Calculations on AuRuNb<sub>6</sub> (Pm-3) with r²SCAN yield an energy above hull of 0.0 meV/atom, a cohesive energy of 6.24 eV/atom, a states at Fermi level of 0.62 per eV per atom, an unenhanced Sommerfeld coefficient of 11.68 mJ/(mol K²), a density of 10.23 g/cm³ and a formation energy with spin-orbit coupling of -0.217 eV/atom.